DFT results

Crystal, Space group, Theory, Result
CsRbOsO4, I-4, MACE-MPA-0 (machine-learned potential), frequency of the lowest Γ-point optical mode (negative values denote imaginary frequencies) 55.03 1/cm
La6P2NSe3, C2/m, r2SCAN+rVV10, "real part ε1 of the complex permittivity for 633 nm light 4.2; optical dielectric constant (imaginary part, 633 nm) 0.92"
hollandite KIr4O8, I4/m, hybrid DFT (HSE06), maximum absolute local magnetic moment on Ir (atomic-sphere integration) 0.35 Bohr magnetons; maximum absolute local magnetic moment on O (atomic-sphere integration) 0.23 Bohr magnetons
Ge4SSeTe2, P-4m2, hybrid DFT (HSE06), computed VBM–CBM gap 0.00 eV
Nb3CrMn2Si3, Amm2, DFT (r2SCAN), rigidity modulus 99 GPa; tensile modulus 246 GPa
AgCdGaTe3, Cm, r2SCAN+rVV10, EFG Vzz (Ag) 2.89 ×10²¹ V/m²; asymmetry parameter η of the Ag EFG tensor 0.13; EFG Vzz (Cd) -2.28 ×10²¹ V/m²; asymmetry parameter η of the Cd EFG tensor 0.49; EFG Vzz (Ga) -4.38 ×10²¹ V/m²; asymmetry parameter η of the Ga EFG tensor 0.35
AlPbO3, P-31m, DFT (r2SCAN), frequency of the lowest Γ-point optical mode (negative values denote imaginary frequencies) 79.70 1/cm
YScAu4, P4/mmm, DFT (r2SCAN), "lightness (L*) 77; color coordinate a* 1; CIELAB b* (+ yellow, − blue) 5; C* value in CIELAB color space 5"